Computed values

When Mn(OH)2 [P212121] is calculated with GGA-PBE, the unit cell volume (Z = 4) is 229.0 Å³.

We ran r²SCAN on hexagonal ZrMoP [P-62m, no. 189] and found that its unit cell volume is 143.6 Å³, its number of formula units Z is 3 and its volume per atom is 15.96 Å³.

We ran r²SCAN on orthorhombic Te3MoO12 [Pmm2, no. 25] and found that its conventional cell volume (16 atoms) is 214.4 Å³.

We ran GGA-PBE on hexagonal CdC6 [P6/mmm, no. 191] and found that its conventional cell volume (Z = 1) is 132.1 Å³.